When non-crystalline Zr₅₀Ta₁₀N₄₀ is calculated with DFT-r2SCAN (remark: a learned potential made the glass; some cells are partly ordered), the c_v (harmonic, 500 K) is 0.335 J/g·K and the c_v (harmonic, 600 K) is 0.342 J/g·K.

We ran r2SCAN+rVV10 on amorphous As24Sb24Te29Se23 (remark: a learned potential made the glass) and found that its c_v (harmonic, 100 K) is 0.190 J/g·K, its c_v (harmonic, 150 K) is 0.215 J/g·K, its c_v (harmonic, 200 K) is 0.227 J/g·K, its c_v (harmonic, 250 K) is 0.232 J/g·K, its c_v (harmonic, 300 K) is 0.236 J/g·K and its c_v (harmonic, 400 K) is 0.239 J/g·K.

We ran r2SCAN+rVV10 on non-crystalline As₃₄Sb₈Te₅₈ (remark: a learned potential made the glass) and found that its c_v (harmonic, 500 K) is 0.226 J/g·K and its c_v (harmonic, 600 K) is 0.226 J/g·K.

We ran r2SCAN+rVV10 on amorphous Al41Hf34Si25 oxide (remark: a learned potential made the glass) and found that its c_v (harmonic, 500 K) is 0.547 J/g·K and its c_v (harmonic, 600 K) is 0.574 J/g·K.

When amorphous Si91N9 at 2.351 g/cm³ is calculated with r2SCAN+rVV10 (remark: a learned potential made the glass), the c_v (harmonic, 100 K) is 0.289 J/g·K, the c_v (harmonic, 150 K) is 0.458 J/g·K, the c_v (harmonic, 200 K) is 0.583 J/g·K, the c_v (harmonic, 250 K) is 0.670 J/g·K, the c_v (harmonic, 300 K) is 0.730 J/g·K and the c_v (harmonic, 400 K) is 0.804 J/g·K.

When non-crystalline (In₂O₃)₀.₆₃₉(ZnO)₀.₂₁₃(SnO₂)₀.₁₄₈ is calculated with r2SCAN+rVV10 (remark: a learned potential made the glass), the c_v (harmonic, 500 K) is 0.427 J/g·K and the c_v (harmonic, 600 K) is 0.438 J/g·K.

When non-crystalline 47.1La₂O₃·42.6MgO·10.3SiO₂ is calculated with r2SCAN+rVV10 (remark: a learned potential made the glass), the c_v (harmonic, 500 K) is 0.455 J/g·K and the c_v (harmonic, 600 K) is 0.466 J/g·K.

We ran r2SCAN+rVV10 on non-crystalline 41.2Nb₂O₅·21.1Bi₂O₃·13.2La₂O₃·24.6ZnO (remark: a learned potential made the glass) and found that its c_v (harmonic, 100 K) is 0.175 J/g·K, its c_v (harmonic, 150 K) is 0.247 J/g·K, its c_v (harmonic, 200 K) is 0.300 J/g·K, its c_v (harmonic, 250 K) is 0.339 J/g·K, its c_v (harmonic, 300 K) is 0.367 J/g·K and its c_v (harmonic, 400 K) is 0.403 J/g·K.